Calculated properties

TiPdCu (I4mm) / r²SCAN / bare Drude plasma energy: 3.68 eV / minimum unscreened plasma energy over polarizations: 3.14 eV / position of the lowest plasmon resonance: 11.95 eV / interband transition threshold: 0.41 eV / percentage of solar radiation absorbed by an opaque slab: 50 % / VLT (10 nm film): 26 %
beta′-TaRu / r²SCAN / bare Drude plasma energy: 6.95 eV / minimum unscreened plasma energy over polarizations: 6.74 eV / position of the lowest plasmon resonance: 16.28 eV / percentage of solar radiation absorbed by an opaque slab: 40 % / VLT (10 nm film): 20 % / energy width ΔE of the hyperbolic window: 0.00 eV
CsCuPaS$_{4}$ (P2$_{1}$/m) / r2SCAN+rVV10 / bare Drude plasma energy: 2.45 eV / minimum unscreened plasma energy over polarizations: 0.05 eV / position of the lowest plasmon resonance: 19.76 eV / interband transition threshold: 0.76 eV / percentage of solar radiation absorbed by an opaque slab: 66 % / VLT (10 nm film): 46 %
Zr3Si2 (P4/mbm) / r²SCAN / bare Drude plasma energy: 3.56 eV / minimum unscreened plasma energy over polarizations: 3.40 eV / position of the lowest plasmon resonance: 17.83 eV / percentage of solar radiation absorbed by an opaque slab: 47 % / VLT (10 nm film): 26 % / energy width ΔE of the hyperbolic window: 0.00 eV
Y4MgAl12 (Im-3m) / r²SCAN / bare Drude plasma energy: 3.74 eV / position of the lowest plasmon resonance: 14.30 eV / plasmonic FOM (−Re ε/Im ε) at 633 nm: 0.23 / percentage of solar radiation absorbed by an opaque slab: 33 % / VLT (10 nm film): 14 % / mean interband ε″ (800–2500 nm): 51
TiRu5Ga4 (P4/mmm) / r²SCAN / bare Drude plasma energy: 5.66 eV / minimum unscreened plasma energy over polarizations: 4.09 eV / position of the lowest plasmon resonance: 19.62 eV / percentage of solar radiation absorbed by an opaque slab: 43 % / VLT (10 nm film): 31 % / energy width ΔE of the hyperbolic window: 0.00 eV
ScNi$_{3}$P$_{2}$ (C2/m) / r²SCAN / bare Drude plasma energy: 2.37 eV / minimum unscreened plasma energy over polarizations: 1.87 eV / position of the lowest plasmon resonance: 19.92 eV / percentage of solar radiation absorbed by an opaque slab: 47 % / VLT (10 nm film): 28 % / energy width ΔE of the hyperbolic window: 0.00 eV
CaPdCuAl (R3m) / r²SCAN / bare Drude plasma energy: 6.47 eV / minimum unscreened plasma energy over polarizations: 4.08 eV / position of the lowest plasmon resonance: 7.18 eV / plasmonic FOM (−Re ε/Im ε) at 633 nm: 2.1 / percentage of solar radiation absorbed by an opaque slab: 28 %
PdCu$_{2}$Au (Pmmn) / r²SCAN / bare Drude plasma energy: 6.79 eV / minimum unscreened plasma energy over polarizations: 6.29 eV / plasmonic FOM (−Re ε/Im ε) at 633 nm: 0.62 / percentage of solar radiation absorbed by an opaque slab: 31 % / VLT (10 nm film): 30 % / energy width ΔE of the hyperbolic window: 0.00 eV
Ba2AgZn3Sb4 (P-4m2) / r2SCAN+rVV10 / bare Drude plasma energy: 4.70 eV / minimum unscreened plasma energy over polarizations: 0.70 eV / position of the lowest plasmon resonance: 11.71 eV / percentage of solar radiation absorbed by an opaque slab: 48 % / VLT (10 nm film): 28 % / energy width ΔE of the hyperbolic window: 0.82 eV
La$_{2}$Rh$_{2}$PtSi$_{3}$ (Amm2) / r²SCAN / bare Drude plasma energy: 3.23 eV / minimum unscreened plasma energy over polarizations: 2.87 eV / position of the lowest plasmon resonance: 15.19 eV / percentage of solar radiation absorbed by an opaque slab: 47 % / VLT (10 nm film): 34 % / energy width ΔE of the hyperbolic window: 0.00 eV
La$_{3}$Pt$_{2}$Al$_{9}$ (Immm) / r²SCAN / bare Drude plasma energy: 3.24 eV / minimum unscreened plasma energy over polarizations: 2.41 eV / position of the lowest plasmon resonance: 14.19 eV / percentage of solar radiation absorbed by an opaque slab: 43 % / VLT (10 nm film): 19 % / energy width ΔE of the hyperbolic window: 0.00 eV
VRe (Pm$\bar{3}$m) / r²SCAN / bare Drude plasma energy: 5.47 eV / position of the lowest plasmon resonance: 12.39 eV / percentage of solar radiation absorbed by an opaque slab: 38 % / VLT (10 nm film): 16 % / mean interband ε″ (800–2500 nm): 59
Y$_{2}$Pd$_{9}$In (P4/mmm) / r²SCAN / bare Drude plasma energy: 3.47 eV / minimum unscreened plasma energy over polarizations: 2.51 eV / position of the lowest plasmon resonance: 9.44 eV / percentage of solar radiation absorbed by an opaque slab: 45 % / VLT (10 nm film): 18 % / energy width ΔE of the hyperbolic window: 0.00 eV
FePd$_{4}$Cu$_{4}$ (I4/mmm) / r²SCAN / bare Drude plasma energy: 5.75 eV / minimum unscreened plasma energy over polarizations: 5.67 eV / plasmonic FOM (−Re ε/Im ε) at 633 nm: 0.52 / percentage of solar radiation absorbed by an opaque slab: 32 % / VLT (10 nm film): 21 % / energy width ΔE of the hyperbolic window: 0.00 eV
Sr3Zn4Sn2 (C2/m) / r²SCAN / bare Drude plasma energy: 3.20 eV / minimum unscreened plasma energy over polarizations: 2.56 eV / position of the lowest plasmon resonance: 11.28 eV / plasmonic FOM (−Re ε/Im ε) at 633 nm: 0.34 / percentage of solar radiation absorbed by an opaque slab: 46 % / VLT (10 nm film): 35 %
Ca$_{2}$Rh$_{5}$InSi$_{2}$ (P4/mbm) / r²SCAN / bare Drude plasma energy: 3.09 eV / minimum unscreened plasma energy over polarizations: 2.25 eV / position of the lowest plasmon resonance: 12.96 eV / plasmonic FOM (−Re ε/Im ε) at 633 nm: 0.18 / percentage of solar radiation absorbed by an opaque slab: 46 % / VLT (10 nm film): 30 %
Sr2AuGa5 (Cmcm) / r²SCAN / bare Drude plasma energy: 3.46 eV / minimum unscreened plasma energy over polarizations: 2.64 eV / position of the lowest plasmon resonance: 12.31 eV / plasmonic FOM (−Re ε/Im ε) at 633 nm: 0.10 / percentage of solar radiation absorbed by an opaque slab: 38 % / VLT (10 nm film): 21 %
Y$_{4}$NiPd (C2/c) / r²SCAN / bare Drude plasma energy: 2.19 eV / minimum unscreened plasma energy over polarizations: 1.88 eV / position of the lowest plasmon resonance: 11.76 eV / plasmonic FOM (−Re ε/Im ε) at 633 nm: 0.20 / percentage of solar radiation absorbed by an opaque slab: 43 % / VLT (10 nm film): 35 %
Sr2Pt5Ga4 (Fmmm) / r²SCAN / bare Drude plasma energy: 3.60 eV / minimum unscreened plasma energy over polarizations: 2.22 eV / position of the lowest plasmon resonance: 12.77 eV / plasmonic FOM (−Re ε/Im ε) at 633 nm: 0.64 / percentage of solar radiation absorbed by an opaque slab: 39 %
LaNiRhSbP (P4/nmm) / r²SCAN / bare Drude plasma energy: 2.30 eV / minimum unscreened plasma energy over polarizations: 1.93 eV / position of the lowest plasmon resonance: 16.41 eV / percentage of solar radiation absorbed by an opaque slab: 47 % / VLT (10 nm film): 26 % / energy width ΔE of the hyperbolic window: 0.00 eV
MnIrPdAl (I$\bar{4}$m2) / r²SCAN / bare Drude plasma energy: 3.19 eV / minimum unscreened plasma energy over polarizations: 2.88 eV / position of the lowest plasmon resonance: 17.34 eV / plasmonic FOM (−Re ε/Im ε) at 633 nm: 0.03 / percentage of solar radiation absorbed by an opaque slab: 41 % / VLT (10 nm film): 18 %
CaNiZnGe$_{2}$ (I$\bar{4}$m2) / r²SCAN / bare Drude plasma energy: 4.90 eV / minimum unscreened plasma energy over polarizations: 4.72 eV / position of the lowest plasmon resonance: 14.97 eV / percentage of solar radiation absorbed by an opaque slab: 48 % / VLT (10 nm film): 34 % / energy width ΔE of the hyperbolic window: 0.00 eV
Ba$_{2}$ScP$_{2}$ (Ibam) / r2SCAN+rVV10 / bare Drude plasma energy: 2.11 eV / minimum unscreened plasma energy over polarizations: 2.03 eV / position of the lowest plasmon resonance: 10.54 eV / percentage of solar radiation absorbed by an opaque slab: 72 % / VLT (10 nm film): 69 % / energy width ΔE of the hyperbolic window: 0.00 eV